When LaNiO2 (P4/mmm) is calculated with DFT-HSE06, the volume is 13.2 Å³/atom.